First-principles data

Formula & Symmetry & Functional & Result \\
\hline
spinel hafnium(IV) nitride & - & PET-MAD-S 1.6 (machine-learned potential) & cell volume V 732.6 Å³; number of atoms in the cell 56 \\
Ag2Ni2Mo3O12 & P212121 & r2SCAN+U & cell volume V 1035 Å³; number of formula units Z 4 \\
tetragonal Pd$_{2}$SrAs$_{2}$ & No. 139 & DFT-PBE & cell volume V 204.3 Å³; number of atoms in the cell 10 \\
MgNiMnF6 & P21/c & r2SCAN+U & cell volume V 414.0 Å³; number of formula units Z 4 \\
monoclinic zirconium tungstate & No. 12 & PET-OMat-S (machine-learned potential) & cell volume V 404.4 Å³; number of formula units Z 2 \\
CsDyCdTe3 & Cmcm & r2SCAN+rVV10 & cell volume V (Z = 4) 882.7 Å³; volume per atom 36.78 Å³ \\
Ba3PbO4 & P4mm & SevenNet-0+D3(BJ) (machine-learned potential) & cell volume V (8 atoms) 159.9 Å³; volume per atom 19.98 Å³ \\
monoclinic Zn$_{3}$MgO$_{4}$ & No. 6 & MACE-MPA-0 (machine-learned potential) & cell volume V (8 atoms) 98.69 Å³ \\
rhombohedral BaTa$_{2}$O$_{11}$As$_{2}$ & No. 166 & DFT (r2SCAN) & cell volume V (hexagonal axes, 48 atoms) 746.4 Å³; volume per atom 15.55 Å³ \\
rhombohedral AlB$_{3}$Sb$_{4}$ & No. 160 & DFT (r2SCAN) & cell volume V (hexagonal axes) 498.2 Å³; number of formula units Z 3 \\
rhombohedral InYN$_{2}$ & No. 166 & DFT-PBE & cell volume V (hexagonal axes, Z = 6) 332.6 Å³; volume per atom 13.86 Å³ \\
tetragonal Ga$_{7}$NP$_{6}$ & No. 119 & PET-OMAD-S (machine-learned potential) & cell volume V (Z = 2) 521.4 Å³ \\
tetragonal Al$_{4}$InP$_{4}$As & No. 82 & PBEsol+D3(BJ) & cell volume V (20 atoms) 426.0 Å³; volume per atom 21.30 Å³ \\
BiRuFe2O6 & R3 & SevenNet-l3i5 (machine-learned potential) & cell volume V (hexagonal axes) 368.6 Å³; number of atoms in the cell 30; volume per atom 12.29 Å³ \\
ScInAl2O6 & R3 & SevenNet-l3i5 (machine-learned potential) & cell volume V (hexagonal axes) 318.1 Å³; number of formula units Z 3 \\
monoclinic PdNiY$_{2}$O$_{6}$ & No. 14 & r2SCAN+U & cell volume V (20 atoms) 226.2 Å³ \\
triclinic Os$_{4}$Y$_{5}$Ca$_{7}$O$_{24}$ & No. 1 & DFT (r2SCAN) & cell volume V 512.4 Å³; number of formula units Z 1; volume per atom 12.81 Å³ \\
La4Co2ZnCd2 & Pm & DFT-PBEsol & cell volume V 212.7 Å³; number of formula units Z 1; volume per atom 23.64 Å³ \\
trigonal Sc$_{3}$InS$_{8}$H$_{4}$ & No. 156 & DFT (r2SCAN) & cell volume V (16 atoms) 309.0 Å³ \\
Sr3Mg2Cu2As4 & P-3m1 & hybrid DFT (HSE06) & cell volume V (Z = 1) 259.1 Å³; volume per atom 23.55 Å³ \\
monoclinic UCe$_{2}$Ba$_{3}$P$_{6}$ & No. 12 & r2SCAN+rVV10 & cell volume V 686.9 Å³; number of formula units Z 2 \\
orthorhombic Nb$_{3}$O$_{7}$F & No. 65 & r2SCAN+rVV10 & cell volume V (Z = 2) 264.4 Å³ \\
Mg8In3 & C2/m & MACE-MPA-0 (machine-learned potential) & cell volume V 509.0 Å³; number of formula units Z 2 \\
Ru2GeO & P-6m2 & DFT-PBEsol & cell volume V (Z = 2) 97.55 Å³ \\